DFT results

At the r²SCAN+rVV10 level, tetragonal LiTe4Y3 [#139] shows a unit cell volume (16 atoms) of 456.3 Å³.

According to PBEsol, orthorhombic GaIn2Mg [#22] has a cell volume (Z = 4) of 352.5 Å³.

According to HSE06, Hf8In [I4/mmm] has a unit cell volume of 406.9 Å³ and a number of atoms in the cell of 18.

According to r2SCAN, trigonal BaO6Pa2 [#164] has a conventional cell volume of 133.6 Å³ and a number of formula units Z of 1.

At the r²SCAN+U level, zinc aluminate spinel [#227] shows a unit cell volume of 527.5 Å³ and a number of formula units Z of 8.

At the PBE level, Pb2SSe [P4/mmm] shows a volume of the conventional unit cell (4 atoms) of 114.5 Å³ and a volume per atom of 28.61 Å³.

According to r2SCAN, hexagonal N3PTi4 [#194] has a unit cell volume (Z = 2) of 171.7 Å³.

At the r2SCAN level, cubic Al2CuPt [#225] shows a unit cell volume of 219.5 Å³, a number of formula units Z of 4 and a volume per atom of 13.72 Å³.

According to r2SCAN, tetragonal Ni7Te [#87] has a unit-cell volume of 825.6 Å³ and a number of formula units Z of 8.

According to PET-OMat-S (machine-learned potential), Hg2Zn6S5Se3 [P3m1] has a cell volume of 368.5 Å³ and a number of formula units Z of 1.

According to HSEsol, PbAu8In7Se16 [P1] has a cell volume V of 1811 Å³, a number of formula units Z of 2 and a volume per atom of 28.29 Å³.

At the PET-MAD-S 1.6 (machine-learned potential) level, tetragonal Ag2MgSc3 [#123] shows a unit cell volume of 126.0 Å³ and a number of atoms in the cell of 6.

At the HISS level, Mn4Pt3Ni [P4/mmm] shows a unit-cell volume of 118.3 Å³ and a number of atoms in the cell of 8.

At the r2SCAN level, cubic HgIn3Ir [#221] shows a unit-cell volume of 138.1 Å³ and a number of formula units Z of 1.

At the PET-OMat-S (machine-learned potential) level, orthorhombic AuInMg2 [#65] shows a unit cell volume of 161.6 Å³, a number of atoms in the cell of 8 and a volume per atom of 20.19 Å³.

At the r²SCAN+rVV10 level, trigonal Se2Te2VW [#156] shows a volume of the unit cell (6 atoms) of 138.9 Å³.

At the PBEsol level, rhombohedral BiCaO6SbTi [#146] shows a cell volume V (hexagonal axes, 30 atoms) of 413.2 Å³.

According to GFN1-xTB (tight binding), orthorhombic Al2As2InP [#44] has a cell volume of 274.2 Å³ and a number of atoms in the cell of 12.

According to HSE06, tetragonal CuPt4 [#139] has a unit cell volume (10 atoms) of 145.2 Å³.

According to r2SCAN, Ba2Au2Ag2Sn3Ge [C2] has a unit cell volume (20 atoms) of 515.7 Å³.

At the PET-MAD-S 1.6 (machine-learned potential) level, TaWMo2Ge4Si4 [Imm2] shows a unit cell volume of 345.3 Å³, a number of formula units Z of 2 and a volume per atom of 14.39 Å³.

According to r2SCAN, ilmenite-type CuO3V [#148] has a conventional cell volume (hexagonal axes, 30 atoms) of 296.7 Å³.

According to HSE06, tetragonal Ba5Bi2OTe [#123] has a cell volume V of 353.7 Å³, a number of formula units Z of 1 and a volume per atom of 39.30 Å³.

According to r²SCAN+rVV10, orthorhombic Ba2GeSe [#63] has a cell volume V (Z = 4) of 558.9 Å³ and a volume per atom of 34.93 Å³.